Ti2GeWN6 (Pna21)
functional: DFT-r2SCAN
unit cell volume (Z = 4): 434.4 Å³

CaAgI3 (P-3m1)
functional: r2SCAN+rVV10
unit cell volume: 368.7 Å³
number of atoms in the cell: 10

NaFeAs (sodium iron arsenide) (P4/nmm)
functional: PET-OMat-S (machine-learned potential)
unit cell volume: 108.5 Å³
number of formula units Z: 2
volume per atom: 18.08 Å³

MnHfO3 (manganese hafnium oxide) (R-3)
functional: SevenNet-l3i5 (machine-learned potential)
unit cell volume (hexagonal axes): 374.2 Å³
number of formula units Z: 6

Gd8RhTa7O32 (gadolinium rhodium tantalum oxide) (P1)
functional: DFT-r2SCAN
unit cell volume: 613.0 Å³
number of formula units Z: 1
volume per atom: 12.77 Å³

SrHfO3 (strontium hafnium oxide) (Imma)
functional: DFT-r2SCAN
unit cell volume (Z = 4): 273.6 Å³

Mg6Zn2BN (P4/mmm)
functional: DFT-PBE
unit cell volume (Z = 1): 174.4 Å³
volume per atom: 17.44 Å³

Ti-Mo-Ni compound Ti3MoNi2 (P4/mmm)
functional: HSEsol
unit cell volume: 82.55 Å³
number of atoms in the cell: 6

C7H10NO5P (P-1)
functional: HSE06+D3(BJ)
unit cell volume: 436.6 Å³
number of atoms in the cell: 48

ZnMnFe2S4 (I-42m)
functional: DFT-r2SCAN
unit cell volume (16 atoms): 317.1 Å³
volume per atom: 19.82 Å³

Y-Co-Sn compound YCoSn3 (I4mm)
functional: DFT-r2SCAN
unit cell volume: 228.8 Å³
number of atoms in the cell: 10

FeCo3Ga2 (P4/mmm)
functional: DFT-PBEsol
unit cell volume (6 atoms): 68.05 Å³